Computed values

[r²SCAN] NH4AgBr3 (P-4m2, No. 115): interband ε2 (3 eV) = 0.05, interband ε2 (5 eV) = 1.3
[r²SCAN] FeCaBN (P4/nmm, No. 129): interband ε2 (3 eV) = 8.5, interband ε2 (5 eV) = 4.1